{"compound": "monoclinic Hf2ReS3Se3", "space_group": "No. 8", "system": "(001)-plane biaxial strain: -0.5%", "method": "rVV10", "density of states within about 0.2 eV of the Fermi level [states/eV per atom]": 0.251, "energy relative to the unstrained cell [meV/atom]": 0.371, "mean in-plane stress, positive in tension [GPa]": -0.507}
{"compound": "rhombohedral Ag3Au3O4", "space_group": "No. 166", "system": "under uniaxial strain of +3.6% in the [0001] direction", "method": "DFT-LDA", "density of states within about 0.2 eV of the Fermi level [states/eV per atom]": 0.749}
{"compound": "tetragonal Hf4CoSi", "space_group": "No. 97", "system": "at the lattice parameters of Ta4CoSi", "method": "GAM", "density of states within about 0.2 eV of the Fermi level [states/eV per atom]": 0.837}
{"compound": "Fe2Pd3Cu", "space_group": "P4/mmm", "method": "r²SCAN+SOC", "density of states within about 0.2 eV of the Fermi level [states/eV per atom]": 0.640, "largest spin moment on one atom [μB]": 3.270, "largest orbital moment on one atom, in size [μB]": 0.060}
{"compound": "LiCo2P2", "space_group": "I4/mmm", "method": "vdW-DF3-opt2", "density of states within about 0.2 eV of the Fermi level [states/eV per atom]": 0.558}
{"compound": "hexagonal Hf2S (dihafnium sulfide)", "space_group": "No. 194", "system": "+2.4% biaxial (10-10) strain at constant perpendicular cell length", "method": "DFT (PBEsol)", "remark": "doubtful", "density of states within about 0.2 eV of the Fermi level [states/eV per atom]": 0.515}
{"compound": "tetragonal NbNi2Cu", "space_group": "No. 123", "system": "at the lattice parameters of NbIr2Cu", "method": "DFT-LDA", "density of states within about 0.2 eV of the Fermi level [states/eV per atom]": 2.294, "mean Fermi velocity [10⁵ m/s]": 1.361, "spin polarisation near the Fermi level [%]": 9.51, "largest spin moment on one atom [μB]": 0.197}
{"compound": "MnPb2", "space_group": "I4/mcm", "method": "DFT (PBEsol)", "density of states within about 0.2 eV of the Fermi level [states/eV per atom]": 0.676, "largest spin moment on one atom [μB]": 3.519}
{"compound": "ScTi2Zn6", "space_group": "P6/mmm", "system": "(10-10) surface, 6.4 Å film", "method": "r²SCAN+rVV10", "density of states within about 0.2 eV of the Fermi level [states/eV per atom]": 1.095}
{"compound": "monoclinic TaWGe2", "space_group": "No. 6", "method": "HSE03", "density of states within about 0.2 eV of the Fermi level [states/eV per atom]": 0.422, "mean Fermi velocity [10⁵ m/s]": 5.595}
{"compound": "tetragonal Ir3Rh", "space_group": "No. 139", "method": "BEEF-vdW", "density of states within about 0.2 eV of the Fermi level [states/eV per atom]": 1.046}
{"compound": "PbHgSi2P4", "space_group": "I-4", "method": "DFT-LDA", "density of states within about 0.2 eV of the Fermi level [states/eV per atom]": 0.192}
{"compound": "cubic BaAlF6", "space_group": "No. 225", "method": "DFT (PBEsol)", "density of states within about 0.2 eV of the Fermi level [states/eV per atom]": 1.823, "shear modulus (Hill average) [GPa]": 12.94, "Young's modulus (Hill average) [GPa]": 35.32, "elastic constant C11 [GPa]": 101.2, "elastic constant C12 [GPa]": 14.59, "elastic constant C44 [GPa]": 3.94}
{"compound": "tetragonal HfAg5", "space_group": "No. 123", "method": "DFT (PBEsol)", "density of states within about 0.2 eV of the Fermi level [states/eV per atom]": 0.500, "shear modulus (Hill average) [GPa]": 30.01, "Young's modulus (Hill average) [GPa]": 82.98, "elastic constant C11 [GPa]": 142.3, "elastic constant C12 [GPa]": 99.06, "elastic constant C13 [GPa]": 107.6}
{"compound": "cubic CaCdCu4", "space_group": "No. 216", "method": "MS2", "density of states within about 0.2 eV of the Fermi level [states/eV per atom]": 0.569}
{"compound": "Pd5ZnBi", "space_group": "P4/mmm", "system": "+3% biaxial strain in the (001) plane, other dimensions held", "method": "r2SCAN meta-GGA", "remark": "doubtful", "density of states within about 0.2 eV of the Fermi level [states/eV per atom]": 0.610}